Calculated properties

Q: What does hybrid DFT (HSE06) give for Ir2CoNiGe8 in I4/mmm, No. 139?
A: The cell volume (Z = 2) is 382.3 Å³.

Q: What does r2SCAN+rVV10 give for La3TiO in Pm-3m, No. 221?
A: The conventional cell volume (5 atoms) is 129.0 Å³.